DFT results

formula & symmetry & theory & upper edge divided by lower edge of the lowest-frequency gap in the phonon spectrum computed with a machine-learning force field (1 without a gap) & vibrational zero-point energy calculated with a machine learning force field [meV/atom] & MLIP vibrational entropy S$_{vib}$ at 298 K [J/(mol K)] \\
\hline
Na4Cu2TiSnO8 & P-1 & a learned potential, harmonic, on a structure that the potential relaxed and DFT didn't & 1 & 60.8 & 310 \\